Calculated properties

AM05 run on Pb4ZnS3Se2 (space group R3m) finished: unit cell volume (hexagonal axes) = 741.7 Å³, number of atoms in the cell = 30
r²SCAN run on Cd2HgTe3 (space group Cmc21) finished: unit cell volume = 848.7 Å³, number of atoms in the cell = 24, volume per atom = 35.36 Å³
r2SCAN+rVV10 run on Ba4TeS5 (space group C2/m) finished: unit cell volume = 631.6 Å³, number of formula units Z = 2, volume per atom = 31.58 Å³
DFT-LDA run on Sn2Ge2STe3 (space group R3m) finished: unit cell volume (hexagonal axes) = 628.1 Å³, number of formula units Z = 3